Simulation summary

Within r2SCAN, La3AcH8 (space group Pm-3m, no. 221) is found to have a hull distance of 3 meV/atom, a cohesive energy per atom of 3.56 eV atom⁻¹, a N(E_F) of 0.30 per eV per atom, an unenhanced Sommerfeld coefficient γ of 8.4 mJ/(mol K²), a mass density of 5.76 g/cm3 and a formation energy E_f calculated with spin–orbit coupling (SOC) of -0.723 eV atom⁻¹.

Within PBEsol+DMFT, Ni2PdS4 (space group Cmmm, no. 65) (external pressure of 12 GPa) is found to have a Sommerfeld coefficient of 12.019 mJ/(mol K²).

Within r2SCAN+rVV10, hafnium triselenide (HfSe3) (space group P21/m, no. 11) is found to have a molar heat capacity at constant volume at 50 K of 36.0 J/(mol K), a molar heat capacity at constant volume at 100 K of 69.6 J/(mol K), a molar heat capacity at constant volume at 200 K of 90.0 J/(mol K), a molar heat capacity at constant volume at 298 K of 95.2 J/(mol K), a molar heat capacity at constant volume at 600 K of 98.4 J/(mol K) and a molar heat capacity at constant volume at 1000 K of 99.2 J/(mol K).

Within r2SCAN, Ta2RuPd6 (space group C2/m, no. 12) is found to have a hull distance of 73 meV/atom, a cohesive energy per atom of 5.56 eV atom⁻¹, a N(E_F) of 0.71 per eV per atom, an unenhanced Sommerfeld coefficient γ of 15.12 mJ/(mol K²), a mass density of 13.39 g/cm3 and a formation energy E_f calculated with spin–orbit coupling (SOC) of -0.355 eV atom⁻¹.

Pd3AgO6 (space group Cmmm) was studied in PBEsol+DMFT, where its Sommerfeld coefficient equals 11.76 mJ/(mol K²).

YRh2Al (space group Fm-3m, no. 225) was studied in r2SCAN, where its hull distance equals 97 meV/atom, its cohesive energy per atom equals 5.57 eV atom⁻¹, its N(E_F) equals 0.18 per eV per atom, its unenhanced Sommerfeld coefficient γ equals 1.68 mJ/(mol K²) and its mass density equals 8.08 g/cm3.

The (10-11) surface of V7Fe6 (space group R-3m) (4.0 Å film) was studied in PBEsol+DMFT, where its Sommerfeld coefficient equals 214.1 mJ/(mol K²).

Within r2SCAN, Sc6NiAl2 (space group P-62m) is found to have a hull distance of 23 meV/atom, a cohesive energy per atom of 4.35 eV atom⁻¹, a N(E_F) of 0.73 per eV per atom, an unenhanced Sommerfeld coefficient γ of 15.48 mJ/(mol K²) and a mass density of 3.36 g/cm3.